BiNiLa (F-43m, no. 216) by HSE06 hybrid DFT → calculated Eg^dir 1.38 eV, calculated electronic band gap Eg with SOC included 0.37 eV, calculated min. direct gap (incl. SOC) 0.93 eV
C9H3N3 (P2_1, no. 4) by HSE06 hybrid DFT → calculated Eg^dir 4.53 eV, calculated electronic band gap Eg with SOC included 4.52 eV
Ti2Sc2O7 (C2/m, no. 12) by HSEsol → calculated Eg^dir 5.65 eV, ρ 3.52 g cm⁻³, formation energy with respect to competing phases 17 meV atom⁻¹
PuSrTl2S4 (P2/m, no. 10) by r²SCAN+rVV10 → calculated Eg^dir 0.47 eV, calculated electronic band gap Eg with SOC included 0.24 eV